According to DFT (r2SCAN), Ba3Ca3InBiO2 (space group P-4m2) has a cell volume V of 280.7 Å³, a number of formula units Z of 1 and a volume per atom of 28.07 Å³.
At the DFT (r2SCAN) level, monoclinic La3Fe4Al2 (space group C2/m) shows a conventional cell volume of 392.0 Å³, a number of formula units Z of 2 and a volume per atom of 21.78 Å³.
According to PET-OMat-S (machine-learned potential), A15 V3Ir has a volume of the conventional unit cell of 109.5 Å³ and a number of atoms in the cell of 8.
At the PBE0 level, tetragonal SbB4N5 (space group I-4) shows a cell volume (Z = 2) of 151.9 Å³.